Simulation summary

## Y2OsB6 (space group Pbam)
r2SCAN results
plasma frequency: 1.54 eV
rms Fermi velocity: 3.69 ×10⁵ m/s
resistivity times mean free path: 82.6 ×10⁻¹⁶ Ω m²
lowest plasma frequency: 1.13 eV
highest plasma frequency: 1.73 eV
resistivity times mean free path along best axis: 69.7 ×10⁻¹⁶ Ω m²

## Sr3Pd2Ag (space group Pnma)
r2SCAN results
plasma frequency: 2.23 eV
rms Fermi velocity: 3.25 ×10⁵ m/s
resistivity times mean free path: 35.1 ×10⁻¹⁶ Ω m²
lowest plasma frequency: 2.13 eV
highest plasma frequency: 2.34 eV
resistivity times mean free path along best axis: 32.9 ×10⁻¹⁶ Ω m²

## ordered W₀.₂₅Mo₀.₇₅Fe₂ (space group R3m)
r2SCAN results
plasma frequency: 3.75 eV
rms Fermi velocity: 2.58 ×10⁵ m/s
resistivity times mean free path: 9.90 ×10⁻¹⁶ Ω m²
lowest plasma frequency: 3.59 eV
highest plasma frequency: 3.83 eV
resistivity times mean free path along best axis: 9.53 ×10⁻¹⁶ Ω m²

## Al₆YCa (space group Pmm2)
r2SCAN results
plasma frequency: 4.24 eV
rms Fermi velocity: 5.83 ×10⁵ m/s
resistivity times mean free path: 17.2 ×10⁻¹⁶ Ω m²
lowest plasma frequency: 3.67 eV
highest plasma frequency: 4.49 eV
resistivity times mean free path along best axis: 15.1 ×10⁻¹⁶ Ω m²

## Zn₇Ir₄La₃ (space group C2/m)
r2SCAN results
plasma frequency: 3.18 eV
rms Fermi velocity: 4.03 ×10⁵ m/s
resistivity times mean free path: 21.4 ×10⁻¹⁶ Ω m²
lowest plasma frequency: 2.32 eV
highest plasma frequency: 3.57 eV
resistivity times mean free path along best axis: 17.1 ×10⁻¹⁶ Ω m²

## CaV2B6 (space group Immm)
r2SCAN results
plasma frequency: 3.73 eV
rms Fermi velocity: 3.95 ×10⁵ m/s
resistivity times mean free path: 15.3 ×10⁻¹⁶ Ω m²
lowest plasma frequency: 3.62 eV
highest plasma frequency: 3.93 eV
resistivity times mean free path along best axis: 14.4 ×10⁻¹⁶ Ω m²

## Sn₂Pd₃RhLa₂ (space group P3m1)
r2SCAN results
plasma frequency: 4.60 eV
rms Fermi velocity: 5.36 ×10⁵ m/s
resistivity times mean free path: 13.6 ×10⁻¹⁶ Ω m²
lowest plasma frequency: 2.80 eV
highest plasma frequency: 5.27 eV
resistivity times mean free path along best axis: 10.8 ×10⁻¹⁶ Ω m²

## RuScB₄ (space group Cmmm)
r2SCAN results
plasma frequency: 3.61 eV
rms Fermi velocity: 4.93 ×10⁵ m/s
resistivity times mean free path: 20.6 ×10⁻¹⁶ Ω m²
lowest plasma frequency: 2.99 eV
highest plasma frequency: 4.44 eV
resistivity times mean free path along best axis: 13.8 ×10⁻¹⁶ Ω m²

## GaNbTiN (space group P6̄m2)
r2SCAN results
plasma frequency: 4.25 eV
rms Fermi velocity: 3.95 ×10⁵ m/s
resistivity times mean free path: 11.7 ×10⁻¹⁶ Ω m²
lowest plasma frequency: 2.59 eV
highest plasma frequency: 4.87 eV
resistivity times mean free path along best axis: 9.12 ×10⁻¹⁶ Ω m²

## HfMn4Pt15 (space group P4/mmm)
r2SCAN results
plasma frequency: 4.34 eV
rms Fermi velocity: 3.93 ×10⁵ m/s
resistivity times mean free path: 11.9 ×10⁻¹⁶ Ω m²
lowest plasma frequency: 3.86 eV
highest plasma frequency: 4.56 eV
resistivity times mean free path along best axis: 10.7 ×10⁻¹⁶ Ω m²

## Mo₁₀Si₅P (space group I422)
r2SCAN results
plasma frequency: 3.48 eV
rms Fermi velocity: 3.21 ×10⁵ m/s
resistivity times mean free path: 13.9 ×10⁻¹⁶ Ω m²
lowest plasma frequency: 3.46 eV
highest plasma frequency: 3.53 eV
resistivity times mean free path along best axis: 13.1 ×10⁻¹⁶ Ω m²

## Au₆SrBa₂ (space group P6/mmm)
r2SCAN results
plasma frequency: 4.29 eV
rms Fermi velocity: 8.24 ×10⁵ m/s
resistivity times mean free path: 22.7 ×10⁻¹⁶ Ω m²
lowest plasma frequency: 3.13 eV
highest plasma frequency: 4.76 eV
resistivity times mean free path along best axis: 19.0 ×10⁻¹⁶ Ω m²

## NiCe₂N₂ (space group I4/mmm)
r2SCAN results
plasma frequency: 1.97 eV
rms Fermi velocity: 1.79 ×10⁵ m/s
resistivity times mean free path: 33.5 ×10⁻¹⁶ Ω m²
lowest plasma frequency: 1.14 eV
highest plasma frequency: 2.28 eV
resistivity times mean free path along best axis: 28.6 ×10⁻¹⁶ Ω m²

## La₄GeCBi (space group Cmcm)
r2SCAN results
plasma frequency: 1.99 eV
rms Fermi velocity: 3.18 ×10⁵ m/s
resistivity times mean free path: 41.9 ×10⁻¹⁶ Ω m²
lowest plasma frequency: 1.34 eV
highest plasma frequency: 2.40 eV
resistivity times mean free path along best axis: 28.9 ×10⁻¹⁶ Ω m²

## Sr3Ir4Si4 (space group I-43m)
r2SCAN results
plasma frequency: 2.19 eV
rms Fermi velocity: 2.67 ×10⁵ m/s
resistivity times mean free path: 32.6 ×10⁻¹⁶ Ω m²

## Sc₁₀C₃Sb₄ (space group I4/mmm)
r2SCAN results
plasma frequency: 2.99 eV
rms Fermi velocity: 3.02 ×10⁵ m/s
resistivity times mean free path: 18.2 ×10⁻¹⁶ Ω m²
lowest plasma frequency: 1.84 eV
highest plasma frequency: 3.42 eV
resistivity times mean free path along best axis: 13.9 ×10⁻¹⁶ Ω m²

## TaGe₂ (space group I4/mmm)
r2SCAN results
plasma frequency: 5.87 eV
rms Fermi velocity: 9.25 ×10⁵ m/s
resistivity times mean free path: 13.7 ×10⁻¹⁶ Ω m²
lowest plasma frequency: 4.89 eV
highest plasma frequency: 6.30 eV
resistivity times mean free path along best axis: 12.3 ×10⁻¹⁶ Ω m²

## GaTi₂Sb₃ (space group P4̄m2)
r2SCAN results
plasma frequency: 3.54 eV
rms Fermi velocity: 4.85 ×10⁵ m/s
resistivity times mean free path: 20.5 ×10⁻¹⁶ Ω m²
lowest plasma frequency: 1.72 eV
highest plasma frequency: 4.17 eV
resistivity times mean free path along best axis: 14.9 ×10⁻¹⁶ Ω m²

## Al₃Pt₂Ru (space group P4/mmm)
r2SCAN results
plasma frequency: 5.84 eV
rms Fermi velocity: 9.12 ×10⁵ m/s
resistivity times mean free path: 13.5 ×10⁻¹⁶ Ω m²
lowest plasma frequency: 3.94 eV
highest plasma frequency: 6.58 eV
resistivity times mean free path along best axis: 10.5 ×10⁻¹⁶ Ω m²

## AuAg₂Ca₄ (space group R3̄m)
r2SCAN results
plasma frequency: 3.55 eV
rms Fermi velocity: 3.67 ×10⁵ m/s
resistivity times mean free path: 18.7 ×10⁻¹⁶ Ω m²
lowest plasma frequency: 3.39 eV
highest plasma frequency: 3.63 eV
resistivity times mean free path along best axis: 17.8 ×10⁻¹⁶ Ω m²

## ordered Rb₁.₅Na₀.₅USe₃ (space group C2/m)
r²SCAN+rVV10 results
plasma frequency: 0.35 eV
rms Fermi velocity: 1.10 ×10⁵ m/s
resistivity times mean free path: 457 ×10⁻¹⁶ Ω m²
lowest plasma frequency: 0.06 eV
highest plasma frequency: 0.48 eV
resistivity times mean free path along best axis: 255 ×10⁻¹⁶ Ω m²

## Sr8Mg2Ga (space group C2/m)
r2SCAN results
plasma frequency: 1.78 eV
rms Fermi velocity: 2.80 ×10⁵ m/s
resistivity times mean free path: 48.0 ×10⁻¹⁶ Ω m²
lowest plasma frequency: 1.40 eV
highest plasma frequency: 1.96 eV
resistivity times mean free path along best axis: 39.6 ×10⁻¹⁶ Ω m²

## In₂TaTi₃ (space group P3̄m1)
r2SCAN results
plasma frequency: 2.24 eV
rms Fermi velocity: 2.20 ×10⁵ m/s
resistivity times mean free path: 22.5 ×10⁻¹⁶ Ω m²
lowest plasma frequency: 1.95 eV
highest plasma frequency: 2.37 eV
resistivity times mean free path along best axis: 20.3 ×10⁻¹⁶ Ω m²

## V3Ni2N (space group P4132)
r2SCAN results
plasma frequency: 1.74 eV
rms Fermi velocity: 1.15 ×10⁵ m/s
resistivity times mean free path: 20.2 ×10⁻¹⁶ Ω m²

## AlEu₃Na₃P₄ (space group P6₃mc)
r2SCAN results
plasma frequency: 0.29 eV
rms Fermi velocity: 1.09 ×10⁵ m/s
resistivity times mean free path: 834 ×10⁻¹⁶ Ω m²
lowest plasma frequency: 0.21 eV
highest plasma frequency: 0.40 eV
resistivity times mean free path along best axis: 437 ×10⁻¹⁶ Ω m²

## YMgZr2Ir4 (space group R-3m)
r2SCAN results
plasma frequency: 4.50 eV
rms Fermi velocity: 6.04 ×10⁵ m/s
resistivity times mean free path: 15.6 ×10⁻¹⁶ Ω m²
lowest plasma frequency: 4.47 eV
highest plasma frequency: 4.52 eV
resistivity times mean free path along best axis: 15.5 ×10⁻¹⁶ Ω m²

## TiHfAs (space group P4/nmm)
r2SCAN results
plasma frequency: 3.89 eV
rms Fermi velocity: 4.48 ×10⁵ m/s
resistivity times mean free path: 15.5 ×10⁻¹⁶ Ω m²
lowest plasma frequency: 2.53 eV
highest plasma frequency: 4.41 eV
resistivity times mean free path along best axis: 12.3 ×10⁻¹⁶ Ω m²

## BiY₆As₃P₂ (space group C2/m)
r²SCAN+rVV10 results
plasma frequency: 1.81 eV
rms Fermi velocity: 5.51 ×10⁵ m/s
resistivity times mean free path: 86.6 ×10⁻¹⁶ Ω m²
lowest plasma frequency: 1.70 eV
highest plasma frequency: 1.94 eV
resistivity times mean free path along best axis: 76.2 ×10⁻¹⁶ Ω m²

## Bi₅Rh₆La₃ (space group Pmmn)
r2SCAN results
plasma frequency: 2.19 eV
rms Fermi velocity: 2.70 ×10⁵ m/s
resistivity times mean free path: 30.4 ×10⁻¹⁶ Ω m²
lowest plasma frequency: 1.84 eV
highest plasma frequency: 2.76 eV
resistivity times mean free path along best axis: 21.2 ×10⁻¹⁶ Ω m²

## BiIn₃Zr₁₂ (space group Pmmm)
r2SCAN results
plasma frequency: 2.70 eV
rms Fermi velocity: 2.61 ×10⁵ m/s
resistivity times mean free path: 19.1 ×10⁻¹⁶ Ω m²
lowest plasma frequency: 2.37 eV
highest plasma frequency: 2.91 eV
resistivity times mean free path along best axis: 16.4 ×10⁻¹⁶ Ω m²

## SnY₃B (space group Pm3̄m)
r2SCAN results
plasma frequency: 1.73 eV
rms Fermi velocity: 3.31 ×10⁵ m/s
resistivity times mean free path: 60.0 ×10⁻¹⁶ Ω m²

## Ba7Ir12B12 (space group R-3m)
r2SCAN results
plasma frequency: 1.61 eV
rms Fermi velocity: 2.80 ×10⁵ m/s
resistivity times mean free path: 57.0 ×10⁻¹⁶ Ω m²
lowest plasma frequency: 1.59 eV
highest plasma frequency: 1.66 eV
resistivity times mean free path along best axis: 48.5 ×10⁻¹⁶ Ω m²